DFT results

Pb2HfO4 (C2/c); PBE; total spin moment: 0.00 μB per formula unit
AcCoBr (P-3m1); r²SCAN+rVV10 (remark: the magnetic order is undecided); net magnetic moment: 1.17 μB per formula unit